Simulation summary

[PET-MAD-S 1.6 (machine-learned potential)] HfGeZr2O8 (space group P1): conventional cell volume = 134.8 Å³, number of atoms in the cell = 12
[r²SCAN] Co2Rb6O7 (space group P21/c): volume of the unit cell (30 atoms) = 607.8 Å³
[PET-OMAD-S (machine-learned potential)] LaPtCuZn2 (space group P4/nmm) (remark: doubtful: it relaxed to a cell whose proportions differ from the given one's by over 8%): unit cell volume = 183.4 Å³, number of atoms in the cell = 10
[r²SCAN] SnSiTe3 (space group P21/c): volume of the unit cell = 743.2 Å³, number of atoms in the cell = 20, volume per atom = 37.16 Å³
[r²SCAN] Na3Li4Ca4Bi5 (space group I-4): volume of the unit cell = 973.8 Å³, number of atoms in the cell = 32, volume per atom = 30.43 Å³
[PBEsol] GaScO3 (space group P63/mmc): unit-cell volume (10 atoms) = 109.5 Å³
[PET-OMat-S (machine-learned potential)] Ti8CuAgZn2 (space group I4/mmm): unit cell volume (24 atoms) = 393.2 Å³, volume per atom = 16.38 Å³
[optB88-vdW] TlKO2 (space group R-3m): cell volume V (hexagonal axes) = 195.4 Å³, number of formula units Z = 3
[r²SCAN] PdRuLa3 (space group P-1): unit-cell volume (10 atoms) = 286.1 Å³, volume per atom = 28.61 Å³
[r²SCAN] Sn3Zr2Hf3B (space group P63/mcm): unit cell volume (Z = 2) = 360.7 Å³
[PET-OMAD-S (machine-learned potential)] Sn3Ti2C5 (space group R3m): volume of the conventional unit cell (hexagonal axes) = 436.9 Å³, number of atoms in the cell = 30, volume per atom = 14.56 Å³
[HSE06] In2VZr3C2 (space group P3m1): conventional cell volume = 135.5 Å³, number of formula units Z = 1, volume per atom = 16.94 Å³
[r²SCAN+D4] GeSiSe3 (space group P21/c): unit cell volume = 543.8 Å³, number of formula units Z = 4, volume per atom = 27.19 Å³
[PET-OMAD-S (machine-learned potential)] TiTaRuAl5 (space group P4/mmm): unit cell volume = 120.6 Å³, number of formula units Z = 1
[r²SCAN] L12 FeNi3 (space group Pm-3m): cell volume (4 atoms) = 43.60 Å³
[r²SCAN+rVV10] Ga3TlNa2I6 (space group C2/m): cell volume = 852.7 Å³, number of atoms in the cell = 24, volume per atom = 35.53 Å³